When Ti3GeO8 [C222] is calculated with GW (G0W0@r2SCAN), the calculated minimum direct band gap is 4.21 eV, the quasiparticle weight at the valence band maximum is 0.73, the spectral weight of the quasiparticle peak at the CBM is 0.74, the calculated SOC-corrected band gap is 4.19 eV and the calculated Eg^dir (with SOC) is 4.21 eV.
We ran DFT (r2SCAN) on AgAu6Bi [P4/mmm] and found that its Vzz(Ag) is 0.96 ×10²¹ V/m², its Ag quadrupolar asymmetry parameter ηQ is 0.00, its Vzz(Bi) is 12.3 ×10²¹ V/m², its Bi quadrupolar asymmetry parameter ηQ is 0.00, its modulus of the bismuth nuclear quadrupole coupling e²Qq/h is 126 MHz and its highest zero-field quadrupole resonance frequency of the Bi nuclei is 21.0 MHz.
When MnPd3Co3Pt [P4mm, #99] is calculated with DFT (PBEsol), the volume per atom is 13.0 Å³ per atom.
When Heusler Pd2MnSb (211) [Fm-3m, #225] is calculated with DFT (r2SCAN), the specific surface energy is 1.02 J/m^2.
We ran r2SCAN+rVV10 on PdBiSb [P4/nmm, #129] and found that its D(EF) is 0.29 per eV per atom.
We ran DFT (r2SCAN) on Ba2NpRuO6 [Fm-3m, #225] and found that its magnetization M is 0.10 μ_B/atom.
We ran r2SCAN+rVV10 on Hf(BH4)4 [P-43m, #215] and found that its energy above hull (E_hull) is 0.0 meV atom⁻¹, its cohesive energy is 3.50 eV per atom, its density is 2.09 g/cm^3 and its ΔEf with SOC is -0.197 eV per atom. As measured, Hf(BH4)4 (P-43m) has a density of 1.86 g/cm³ (cubic).
We ran r2SCAN+rVV10 on LaRuBiO6 [P312, #149] (remark: doubtful) and found that its hole conductivity effective mass (directional harmonic mean) is 1.735 mₑ.
When CuMg4Al9Si9O36 [P2] is calculated with DFT (r2SCAN), the ⟨V_Bader⟩(Cu) is 19.5 Å3, the ⟨V_Bader⟩(Mg) is 4.8 Å3, the ⟨V_Bader⟩(Al) is 3.6 Å3, the ⟨V_Bader⟩(Si) is 2.7 Å3 and the ⟨V_Bader⟩(O) is 17.4 Å3.
When BaFeRhP2 [I-4m2, #119] (ε_[001] = -0.5%, uniaxial) is calculated with BLYP, the mean density of states in a window of roughly ±0.2 eV centred on EF is 0.435 states/eV per atom.
When the (112) surface of TiIn2 [I41/amd] is calculated with DFT (r2SCAN), the specific surface energy is 0.96 J/m^2.
We ran DFT (r2SCAN) on LaIn2Sn [P4/mmm, #123] and found that its D(EF) is 0.49 per eV per atom.